With vdW-DF-cx, we obtain for potassium calcium bismuth iodide (KCaBiI6) (space group #5) a conventional cell volume of 823.1 Å³, a number of atoms in the cell of 18 and a volume per atom of 45.73 Å³.

With r2SCAN, we obtain for intermetallic Co3Ru2 (space group #123) a conventional cell volume of 119.3 Å³ and a number of atoms in the cell of 10.

Calculations on strontium hafnium antimonide (SrHfSb2) (space group #166) with PBEsol yield a conventional cell volume (hexagonal axes) of 346.5 Å³ and a number of atoms in the cell of 12.

Calculations on ScZr2In (space group I4/mmm) with PBEsol yield a conventional cell volume of 173.0 Å³ and a number of formula units Z of 2.

With PBE, we obtain for PbCdSSe (space group #25) a conventional cell volume of 109.7 Å³ and a number of formula units Z of 1.

With PBEsol, we obtain for PtPdIr6Si4 (space group Pm) a conventional cell volume (12 atoms) of 162.1 Å³.

With r2SCAN, we obtain for lanthanum vanadium silicide (La2V2Si3) (space group #12) a conventional cell volume of 318.2 Å³, a number of formula units Z of 2 and a volume per atom of 22.73 Å³.

Calculations on Tl2CuInF6 (space group Fm-3m) with r2SCAN yield a conventional cell volume of 628.8 Å³ and a number of formula units Z of 4.

With PBEsol, we obtain for intermetallic VNb2Mn3 (space group #123) a conventional cell volume of 78.50 Å³, a number of atoms in the cell of 6 and a volume per atom of 13.08 Å³.

With r2SCAN, we obtain for Li2CaAsP (space group #107) a conventional cell volume of 180.3 Å³ and a number of atoms in the cell of 10.

With PBEsol, we obtain for CsYO2 (space group P63/mmc) a conventional cell volume (8 atoms) of 143.7 Å³.

Calculations on Zr2TaSe4Te2 (space group #156) with BEEF-vdW yield a conventional cell volume (9 atoms) of 250.4 Å³.

With optB86b-vdW, we obtain for cesium telluride (Cs2Te) (space group #225) a conventional cell volume (12 atoms) of 687.5 Å³.

Calculations on HfVSe4 (space group R-3m) with PBEsol yield a conventional cell volume (hexagonal axes, Z = 3) of 371.5 Å³ and a volume per atom of 20.64 Å³.

With HSE06+D3, we obtain for barium bismuth indium selenide (Ba2BiInSe5) (space group #36) a conventional cell volume of 1044 Å³ and a number of formula units Z of 4.

With SevenNet-l3i5 (machine-learned potential), we obtain for SrCaO4 (space group C2/m) (remark: doubtful: it relaxed to a cell whose proportions differ from the given one's by over 8%) a conventional cell volume of 170.3 Å³ and a number of formula units Z of 2.